| formula | space group | theory | result |
|---|---|---|---|
| Ru3CuAl4 | P2/m, #10 | r²SCAN | unit cell volume (8 atoms) 107.2 Å³ |
| Cd2Fe(PO4)2 | P-1, #2 | r2SCAN+U | cell volume 169.5 Å³; number of formula units Z 1 |
| SrRh2Sb2 | P3221, #154 | PBEsol | cell volume 359.1 Å³; number of atoms in the cell 15; volume per atom 23.94 Å³ |
| PtAu4Li4 | I4/mmm, #139 | r²SCAN | conventional cell volume (Z = 2) 275.5 Å³; volume per atom 15.31 Å³ |
| Fe2NCl | P3m1, #156 | PBEsol | volume of the unit cell 51.09 Å³; number of formula units Z 1 |
| Y10HfN12 | I4/mmm | r²SCAN | volume of the conventional unit cell (92 atoms) 1346 Å³; volume per atom 14.63 Å³ |
| Ti3V2Mn3 | Immm, #71 | r²SCAN | unit cell volume (Z = 2) 211.8 Å³; volume per atom 13.24 Å³ |
| SrRu2Ga5 | Immm, #71 | r²SCAN | conventional cell volume (Z = 2) 297.5 Å³; volume per atom 18.60 Å³ |
| Nb3Te2 | I4/mmm, #139 | r2SCAN+D3(BJ) | unit cell volume (Z = 2) 222.8 Å³ |
| SiGe5N8 | Pm | PBE | conventional cell volume (14 atoms) 172.9 Å³ |
| Cs3RbBiH | Cmc21 | r2SCAN+rVV10 | conventional cell volume 1067 Å³; number of atoms in the cell 24 |
| ScMg4Ga5 | P4/mmm, #123 | r²SCAN | unit cell volume 185.4 Å³; number of formula units Z 1 |
| Cd11Zn12BO23N | R3 | B3LYP | volume of the conventional unit cell (hexagonal axes, 144 atoms) 1984 Å³ |
| NbMo3Co3 | P-6m2 | r2SCAN+rVV10 | cell volume V 95.34 Å³; number of atoms in the cell 7 |
| Hg4S3Se | P3m1, #156 | r²SCAN | unit cell volume (8 atoms) 215.2 Å³; volume per atom 26.90 Å³ |
| GdGaO3 | Pnma | r²SCAN | unit-cell volume 225.2 Å³; number of atoms in the cell 20 |
| β-TaNO | - | PET-OMat-S (machine-learned potential) | unit cell volume (12 atoms) 130.4 Å³; volume per atom 10.87 Å³ |
| Sn4Se3S | Cm, #8 | r²SCAN | unit-cell volume 533.1 Å³; number of formula units Z 2 |
| SbSiTe3 | R-3, #148 | r2SCAN+rVV10 | volume of the unit cell (hexagonal axes, 30 atoms) 977.4 Å³ |
| MgIn2Ge3O10 | Amm2, #38 | r²SCAN | volume of the conventional unit cell (Z = 2) 412.8 Å³ |
| Li2AgSb | F-43m | MACE-MPA-0 (machine-learned potential) | volume of the conventional unit cell (Z = 4) 290.1 Å³ |
| SrZnS2O8 | P-3m1, #164 | r²SCAN | cell volume V (Z = 1) 158.9 Å³ |
| Li2BaTa2O7 | I4/mmm | PBEsol | conventional cell volume 287.9 Å³; number of atoms in the cell 24 |
| vacancy-ordered double perovskite Cs2SnBr6 | - | LDA | cell volume (Z = 4) 1166 Å³ |
| Rb3AgHg2F9 | P-3m1, #164 | r²SCAN | conventional cell volume (Z = 1) 269.5 Å³; volume per atom 17.97 Å³ |
| AgCdScCl6 | P-31c, #163 | r2SCAN+rVV10 | unit cell volume 432.4 Å³; number of atoms in the cell 18 |
| Ta4Au | Fmmm, #69 | r²SCAN | volume of the unit cell 357.6 Å³; number of formula units Z 4 |
| Al3P2As | P3m1, #156 | r²SCAN | unit cell volume (6 atoms) 128.1 Å³; volume per atom 21.35 Å³ |
| LiFe2Ge | Pmmn, #59 | r²SCAN | cell volume 99.92 Å³; number of formula units Z 2; volume per atom 12.49 Å³ |
| Ta3Nb3HgSn | R3 | SevenNet-l3i5 (machine-learned potential) | volume of the conventional unit cell (hexagonal axes) 453.4 Å³; number of formula units Z 3 |
| C4H12Cl2CuN20 | P4nc, #104 | r2SCAN+D3(BJ) | unit cell volume 775.0 Å³; number of formula units Z 2 |
| KZnBN2 | P4/mmm, #123 | HSE06 | cell volume 109.8 Å³; number of atoms in the cell 5 |